Calculated properties

AgCuCdSiSe4 in I-4, +2.4% uniaxial strain along [110] | PBEsol | strain energy per atom: 2.406 meV per atom | uniaxial stress σ (positive in tension): 1.391 GPa
Tb2Co3Si5 in Ibam | r²SCAN | mean Bader atomic volume of terbium: 15.3 Å^3 | mean Bader atomic volume of cobalt: 14.0 Å^3 | mean Bader atomic volume of silicon: 14.9 Å^3